Simulation summary

According to DFT (r2SCAN), Ag₄Mg₅Ge (P4/mmm, #123) has an unscreened Drude plasma frequency ħω_p of 7.26 eV, a lowest bare plasma energy over all polarisations of 6.04 eV, a first (lowest) plasmon energy of 9.45 eV, a plasmonic FOM (−Re ε/Im ε) at 633 nm of 1.1, an α_s (opaque sample) of 17 % and a T_vis of a 10 nm film of 23 %.

At the DFT (r2SCAN) level, CoLa₂B₁₀ (Pbam, #55) shows an unscreened Drude plasma frequency ħω_p of 2.96 eV, a lowest bare plasma energy over all polarisations of 2.57 eV, a first (lowest) plasmon energy of 16.74 eV, an α_s (opaque sample) of 59 %, a T_vis of a 10 nm film of 36 % and a width of the hyperbolic region of 0.00 eV.

At the DFT (r2SCAN) level, InZnNbMg (Pmmm, #47) shows an unscreened Drude plasma frequency ħω_p of 4.16 eV, a lowest bare plasma energy over all polarisations of 3.99 eV, a first (lowest) plasmon energy of 14.26 eV, an α_s (opaque sample) of 52 %, a T_vis of a 10 nm film of 28 % and a width of the hyperbolic region of 0.00 eV.

According to DFT (r2SCAN), Zn₁₅Rh (P6̄m2, #187) has an unscreened Drude plasma frequency ħω_p of 6.31 eV, a first (lowest) plasmon energy of 13.73 eV, a plasmonic FOM (−Re ε/Im ε) at 633 nm of 0.26, an α_s (opaque sample) of 28 %, a T_vis of a 10 nm film of 13 % and a width of the hyperbolic region of 0.00 eV.

At the DFT (r2SCAN) level, La4AgZn3 (P4/mmm) shows an unscreened Drude plasma frequency ħω_p of 3.62 eV, a lowest bare plasma energy over all polarisations of 2.50 eV, a first (lowest) plasmon energy of 11.58 eV, a plasmonic FOM (−Re ε/Im ε) at 633 nm of 0.28, an α_s (opaque sample) of 37 % and a T_vis of a 10 nm film of 24 %.

According to DFT (r2SCAN), IrRh (I4₁/amd, #141) has an unscreened Drude plasma frequency ħω_p of 8.71 eV, a lowest bare plasma energy over all polarisations of 8.00 eV, a plasmonic FOM (−Re ε/Im ε) at 633 nm of 0.78, an α_s (opaque sample) of 18 %, a T_vis of a 10 nm film of 8 % and a width of the hyperbolic region of 0.00 eV.

According to DFT (r2SCAN), Al₃Pd₄Ca₂ (Cmce, #64) has an unscreened Drude plasma frequency ħω_p of 3.78 eV, a lowest bare plasma energy over all polarisations of 3.41 eV, a first (lowest) plasmon energy of 12.70 eV, a plasmonic FOM (−Re ε/Im ε) at 633 nm of 0.74, an α_s (opaque sample) of 33 % and a T_vis of a 10 nm film of 37 %.

According to r2SCAN+rVV10, TlRb₂Sb₂ (C2/m, #12) has an unscreened Drude plasma frequency ħω_p of 1.95 eV, a lowest bare plasma energy over all polarisations of 1.34 eV, a first (lowest) plasmon energy of 10.41 eV, an α_s (opaque sample) of 67 %, a T_vis of a 10 nm film of 49 % and a width of the hyperbolic region of 0.00 eV.

At the DFT (r2SCAN) level, Pd8Au (I4/mmm) shows an unscreened Drude plasma frequency ħω_p of 5.99 eV, a first (lowest) plasmon energy of 23.16 eV, a plasmonic FOM (−Re ε/Im ε) at 633 nm of 0.82, an α_s (opaque sample) of 26 %, a T_vis of a 10 nm film of 23 % and a width of the hyperbolic region of 0.00 eV.

According to DFT (r2SCAN), Co₂C (Pnnm, #58) has an unscreened Drude plasma frequency ħω_p of 2.32 eV, a lowest bare plasma energy over all polarisations of 1.96 eV, a first (lowest) plasmon energy of 13.06 eV, an α_s (opaque sample) of 45 %, a T_vis of a 10 nm film of 23 % and a width of the hyperbolic region of 0.00 eV.

At the DFT (r2SCAN) level, Ir₄MgB₃ (Pmmm, #47) shows an unscreened Drude plasma frequency ħω_p of 5.11 eV, a lowest bare plasma energy over all polarisations of 3.46 eV, an α_s (opaque sample) of 49 %, a T_vis of a 10 nm film of 35 %, a width of the hyperbolic region of 0.00 eV and a mean ε2 over 800–2500 nm (interband only, no Drude term) of 17.

According to DFT (r2SCAN), Y3Ni2Ru (P4/mmm) has an unscreened Drude plasma frequency ħω_p of 4.44 eV, a lowest bare plasma energy over all polarisations of 3.95 eV, a first (lowest) plasmon energy of 10.59 eV, a plasmonic FOM (−Re ε/Im ε) at 633 nm of 0.31, an α_s (opaque sample) of 41 % and a T_vis of a 10 nm film of 35 %.